| Formula | Symmetry | System | Functional | Result | measured |
|---|---|---|---|---|---|
| Y<sub>2</sub>PtZn<sub>2</sub> | C2/m, #12 | - | DFT (r2SCAN) | hyperbolic spectral bandwidth Δ(ħω) 0.00 eV; interband ε<sub>2</sub> averaged over 800–2500 nm 39 | - |
| B2 strontium oxide | - | - | hybrid DFT (HSE06) | computed band-gap energy 4.33 eV | SrO (NaCl type, Fm-3m): band gap = 6.0 eV (approximate) |
| AgHg<sub>2</sub>GaTe<sub>4</sub> | I-4, #82 | - | HSE06+D3 | mean atomic volume 31.3 Å3/atom | - |
| Fm-3m Ag(111) on Pm-3m SrMg(111) | - | - | r2SCAN+rVV10 | interface separation energy 1.68 J/m²; smallest cross-interface atomic separation 2.72 Å; Φ(film) − Φ(substrate) 1.44 eV | - |
| Cu<sub>6</sub>Se<sub>2</sub>S | C2/m, #12 | - | DFT (r2SCAN) | electric field gradient (EFG) V<sub>zz</sub> at selenium nuclei 16.9 ×10²¹ V/m²; asymmetry parameter of the electric field gradient at Se 0.74; electric field gradient (EFG) V<sub>zz</sub> at sulfur nuclei -10.8 ×10²¹ V/m²; asymmetry parameter of the electric field gradient at S 0.21; absolute value of eQV_zz/h at the sulfur nucleus 18.1 MHz; max. NQR freq. (S) 9.14 MHz | - |
| La2ZnCdSi2 | Imm2 | 1 + 1 superlattice | DFT (r2SCAN) | average DOS within approximately ±0.4 eV of the Fermi level 0.577 states/eV per atom | - |
| MnHfTiO<sub>6</sub> | P4<sub>2</sub>nm, #102 | - | hybrid DFT (HSE06) | clamped-ion dielectric permittivity ε(∞) 5.95; RI 2.44; linear birefringence 0.154; R (below E<sub>g</sub>) 0.175; α<sub>e</sub> 14.4 Å³ per formula unit | - |
| Sr2ScInSe5 | Cmc21 | - | r2SCAN+rVV10 | electron band mass 0.53 mₑ | - |
| CuAuTe<sub>2</sub> | I-42d, #122 | - | r2SCAN+rVV10 | enthalpy of formation 0.02 eV atom⁻¹ | - |
| Co<sub>2</sub>MnSn | P4/mmm, #123 | - | DFT (r2SCAN) | Fermi-level DOS including spin-orbit effects 0.61 per eV per atom | - |
| Ca<sub>2</sub>Ni<sub>2</sub>In | Immm, #71 | - | DFT (r2SCAN) | hyperbolic spectral bandwidth Δ(ħω) 0.00 eV; interband ε<sub>2</sub> averaged over 800–2500 nm 23 | - |
| F-43m ZnSe(100)/F-43m GaAs(100) junction, lattice match 2 | - | - | hybrid DFT (HSE06) | valence band lineup (film measured from the substrate) -0.58 eV | the interface of GaAs with ZnSe: valence band offset = 1 eV (GaAs's edge is the higher, approximate value) |
| ZrNi<sub>2</sub>Ge | P6<sub>3</sub>/mmc, #194 | - | RPA@r2SCAN | enthalpy of formation -0.62 eV atom⁻¹ | - |
| P63/mmc Ti3Al(20-21) on P63mc CdSe(10-10) | - | - | r2SCAN+rVV10 | smallest cross-interface atomic separation 2.64 Å; interface dipole potential -0.33 eV | - |
| Sr2VMoO6 | Cmmm | - | r2SCAN+U shifted to the HSE06 gap | computed E<sub>onset</sub> − E<sub>g</sub> 0.52 eV; threshold energy for direct absorption of 10 per micrometer 1.24 eV; theoretical maximum power conversion efficiency of a 0.5 μm thick solar cell from direct absorption 13.2 % | - |
| Nb2RhAu2 | Immm | - | DFT (r2SCAN) | elastic constant C<sub>11</sub> 314 GPa; elastic constant C<sub>12</sub> 164 GPa; elastic constant C<sub>13</sub> 112 GPa; elastic constant C<sub>22</sub> 312 GPa; elastic constant C<sub>23</sub> 167 GPa; elastic constant C<sub>33</sub> 310 GPa | - |